Computed values

TlAg2VS4 (I-42m)
functional: HSE06
calculated band gap Eg: 0.8 eV

ilmenite-type MnVO3 (P-1)
functional: r²SCAN+U
calculated band gap Eg: 1.4 eV